First-principles data

cubic SrF2 [Fm-3m]; DFT-r2SCAN; mean linear CTE at room temperature 17.7 ppm/K; mean CLTE, 300 K to 1000 K 19.0 ppm/K; direction-averaged linear thermal expansivity at room temperature from a full quasi-harmonic calculation 19.4 ppm/K; Gruneisen constant at room temperature 1.66; thermal pressure slope αV·KT at room temperature 3.8 MPa/K; volumetric expansion from zero-point vibrations relative to the static lattice 0.92 % of volume [experiment: linear thermal expansion coefficient 18 10⁻⁶/K (fluorite, 300 K), Grüneisen parameter 1.62 (CaF2 structure, thermodynamic)]
B2 MnNi [#221]; DFT-r2SCAN; mean linear CTE at room temperature 9.3 ppm/K; mean CLTE, 300 K to 1000 K 9.7 ppm/K; direction-averaged linear thermal expansivity at room temperature from a full quasi-harmonic calculation 9.7 ppm/K; electronic part of the thermal expansion -0.2 ppm/K; Gruneisen constant at room temperature 1.35; thermal pressure slope αV·KT at room temperature 4.2 MPa/K
α-Y2TiO5; DFT-r2SCAN; mean linear CTE at room temperature 7.3 ppm/K; mean CLTE, 300 K to 1000 K 8.6 ppm/K; direction-averaged linear thermal expansivity at room temperature from a full quasi-harmonic calculation 7.5 ppm/K; Gruneisen constant at room temperature 1.33; thermal pressure slope αV·KT at room temperature 3.2 MPa/K; volumetric expansion from zero-point vibrations relative to the static lattice 0.67 % of volume
Al2Ge2O7 [#15]; DFT-r2SCAN; mean linear CTE at room temperature 2.6 ppm/K; mean CLTE, 300 K to 1000 K 4.1 ppm/K; direction-averaged linear thermal expansivity at room temperature from a full quasi-harmonic calculation 2.6 ppm/K; Gruneisen constant at room temperature 0.37; thermal pressure slope αV·KT at room temperature 0.88 MPa/K; volumetric expansion from zero-point vibrations relative to the static lattice 0.71 % of volume